{"compound": "AlCoGaSc4Zn", "space_group": "R3m", "system": "(1,1) superlattice", "method": "PBEsol+DMFT", "largest lasting magnetic moment of any d shell in the paramagnetic regime [Bohr magnetons]": 0.612, "max. d-shell μ_inst [Bohr magnetons]": 1.560, "quasiparticle mass enhancement factor m*/mb": 1.487}
{"compound": "Ba2F8Nb", "space_group": "Cm", "system": "(130) surface, outermost layer F, subsurface 2 F, from the bulk band edges", "method": "r2SCAN meta-GGA", "conduction band minimum below the vacuum level [eV]": 3.83}
{"compound": "LaO6Sr2Ta", "space_group": "R-3", "method": "CAM-B3LYP", "lowest optical phonon frequency at Γ (imaginary shown as negative) [cm⁻¹]": 75.13}
{"compound": "BiSb3Te6", "space_group": "Cm", "method": "r2SCAN+rVV10 and r2SCAN", "mean polar LO phonon energy [meV]": 15}
{"compound": "Ag6Al6Sr", "space_group": "Immm", "method": "r2SCAN meta-GGA", "ωp [eV]": 4.48, "Fermi velocity vF (rms) [×10⁵ m/s]": 7.61, "ρλ [×10⁻¹⁶ Ω m²]": 19.7, "ħω_p,min [eV]": 4.37, "maximum plasma energy ħω_p [eV]": 4.61, "ρ × λ (best axis) [×10⁻¹⁶ Ω m²]": 18.8}
{"compound": "NiPtRh6", "space_group": "P4/mmm", "method": "r2SCAN meta-GGA", "spontaneous magnetization [T]": 0.44, "degree of spin polarisation at the Fermi energy [%]": -3}
{"compound": "orthorhombic perovskite CaCrO3", "system": "u: 2.7, j: 0.47, bands: r2scan, kelvin: 600", "method": "r2SCAN+DMFT on the frontier bands at 600 K with U = 2.7 eV and J = 0.47 eV", "instantaneous local moment √⟨m_z²⟩ from DMFT for the frontier bands [Bohr magnetons]": 1.93}
{"compound": "Ti2MoRh", "space_group": "P4/mmm", "method": "r2SCAN meta-GGA", "remark": "metallic, and in good metals electrons carry most of the heat", "bulk modulus divided by modulus of rigidity": 2.42, "longitudinal speed of sound [km s⁻¹]": 6.15, "transverse wave speed cT [km s⁻¹]": 3.17, "average sound velocity [km s⁻¹]": 3.55, "T_Debye [K]": 428, "κph,min [W/(m·K)]": 1.1}
{"compound": "GeK2Se3", "space_group": "P-1", "system": "v_Se center, on the 2i (0.37, 0.81, 0.92) site", "method": "r2SCAN+rVV10 with HSE06 band edges", "remark": "further charges may be stable", "number of unpaired electrons in the +2 charge state": 0.00, "number of unpaired electrons in the +1 charge state": 1, "number of unpaired electrons in the 0 charge state": 0.00}
{"compound": "CrFePd6", "space_group": "P4/mmm", "method": "r2SCAN meta-GGA", "B0 [GPa]": 173}
{"compound": "α-niobium(IV) oxide", "space_group": "I41/a", "experiment": "cohesive energy 6.9272 eV per atom (tetragonal, 0 K), density 5.9 g/cm³ (tetragonal, theoretical density)", "method": "r2SCAN meta-GGA", "E_hull [meV atom⁻¹]": 0.0, "cohesive energy [eV atom⁻¹]": 6.83, "ρ [g/cm3]": 5.88}
{"compound": "C7H20ClO2PSi2", "space_group": "P-1", "method": "r2SCAN+rVV10", "mean net atomic charge of H from Bader analysis [e]": 0.06, "mean net atomic charge of Si from Bader analysis [e]": 2.91, "mean net atomic charge of C from Bader analysis [e]": -0.98, "mean net atomic charge of P from Bader analysis [e]": 3.40, "mean net atomic charge of O from Bader analysis [e]": -1.49, "mean net atomic charge of Cl from Bader analysis [e]": -0.65}